Calculated properties

Calculations on Ca₃FeSb in Pm-3m, cubic with DFT (r2SCAN) yield a conventional cell volume (5 atoms) of 149.1 Å³.
With DFT-PBEsol, we obtain for MgOS₄Zn₄ in Imm2, orthorhombic a conventional cell volume (20 atoms) of 355.4 Å³.
Calculations on spinel CdTe₄Y₂ with DFT (r2SCAN) yield a conventional cell volume of 1999 Å³ and a number of atoms in the cell of 56.
With PET-OMAD-S (machine-learned potential), we obtain for As₄Ga₆PSb in P3m1, trigonal a conventional cell volume of 277.8 Å³, a number of atoms in the cell of 12 and a volume per atom of 23.15 Å³.
Calculations on Mg2ScWO6 in C2/m with SevenNet-0 (machine-learned potential) yield a conventional cell volume (Z = 2) of 230.0 Å³.
Calculations on Cu₃PS₄ in P6₃mc, hexagonal with DFT (r2SCAN) yield a conventional cell volume (16 atoms) of 274.4 Å³ and a volume per atom of 17.15 Å³.
With DFT (r2SCAN), we obtain for AuGe in P6₃/mmc, hexagonal a conventional cell volume (4 atoms) of 78.56 Å³ and a volume per atom of 19.64 Å³.
Calculations on Cr₆SiSn in Pm-3, cubic with DFT-PBEsol yield a conventional cell volume of 98.20 Å³ and a number of formula units Z of 1.
With r2SCAN+rVV10, we obtain for Li₃S₄Sb in Pmn2₁, orthorhombic a conventional cell volume (16 atoms) of 344.8 Å³ and a volume per atom of 21.55 Å³.
With DFT (r2SCAN), we obtain for RaAt2 in Fm-3m a conventional cell volume of 663.4 Å³, a number of formula units Z of 4 and a volume per atom of 55.28 Å³.
With DFT (r2SCAN), we obtain for GeO in P2₁/c, monoclinic a conventional cell volume of 132.3 Å³ and a number of atoms in the cell of 8.
With DFT (r2SCAN), we obtain for HgTa₃ in Pm-3n, cubic a conventional cell volume of 146.2 Å³ and a number of formula units Z of 2.
With r2SCAN+rVV10, we obtain for AgInSe₂ in R-3m, rhombohedral a conventional cell volume (hexagonal axes) of 265.9 Å³, a number of atoms in the cell of 12 and a volume per atom of 22.16 Å³.
With rVV10, we obtain for Ta2TiSnS8 in P-1 a conventional cell volume of 258.5 Å³ and a number of atoms in the cell of 12.
With WC, we obtain for Cd₂HgS₂Te in Cm, monoclinic a conventional cell volume (12 atoms) of 327.3 Å³.
With DFT-PBEsol, we obtain for NiW in P4/mmm, tetragonal a conventional cell volume of 25.90 Å³ and a number of formula units Z of 1.